Computed values

* CaCrF4 (#140): r2SCAN+U volume 13.0 Å³ per atom
* Cs2Rb2TeSe (#39): HSE06 (remark: doubtful: it includes the strain energy of another functional's geometry) energy relative to the Imma order 1.209 meV/atom
* YAgSn2S4 (#10): HSE06 formation energy -0.86 eV per atom
* CrRh6In5 (Cmmm): r²SCAN field gradient Vzz (Cr) 1.28 ×10²¹ V/m², field gradient's asymmetry (Cr) 0.30, quadrupole coupling size (Cr) 4.64 MHz, highest NQR line (Cr) 2.36 MHz
* BiIn2Te4 (#87): r2SCAN+rVV10 magnetic moment 0.00 μB per atom
* KErS2 (#166): r2SCAN+rVV10 (remark: without LO-TO splitting) highest zone-center phonon 285 cm⁻¹
* Ga2Sb4N3As3 (Pmm2): r²SCAN lowest optical phonon at the zone centre (negative if imaginary) -327.3 cm⁻¹
* PtZn3 (#139), (100) face, 9.5 Å film: r2SCAN+SOC work function 4.56 eV
* Y4SiTe2S (#10): HSE06 calculated band gap 0.00 eV
* KPuO2(CO3) (#194): r²SCAN mean on site force constant (K) 30 N/m, mean on site force constant (Pu) 651 N/m, mean on site force constant (C) 921 N/m, mean on site force constant (O) 329 N/m
* MnThBr (#164): r2SCAN+rVV10 sizes of spin moments (with spin-orbit coupling, Mn) 3.04 μB
* Sc4Pt2Ag (#166), (0001) face, 14.8 Å film: r²SCAN density of states within about 0.2 eV of the Fermi level 0.694 states/eV per atom
* Sc2CoPt (#225): r2SCAN + spin-orbit coupling spin magnetisation 0.18 T
* TlBr2 (#52), conduction electrons: r2SCAN + spin-orbit coupling highest power factor over relaxation time (with a coefficient of at least 100 microvolt per K, 300 K) 3.3 ×10¹⁰ W/(m K² s)
* hafnium(10-10)/niobium phosphide (001) interface: r2SCAN+rVV10 shortest distance across 2.80 Å
* La4GaSe2S (#10): r2SCAN+rVV10 quadrupole coupling size (S) 1.95 MHz, highest NQR line (S) 1.02 MHz